Simulation summary

Crystal, Space group, Theory, Absorptive part ε2 of the interband dielectric function averaged from 800 to 2500 nm
Pd-Cu-Ag compound PdCuAg2, No. 51, DFT (r2SCAN), 18
LaAuSn2, Immm, DFT (r2SCAN), 39
ZrTi2Pd8, C2/m, DFT (r2SCAN), 36
La4RhPt2, C2/m, DFT (r2SCAN), 28
strontium palladium phosphide Sr4Pd3P, No. 25, DFT (r2SCAN), 22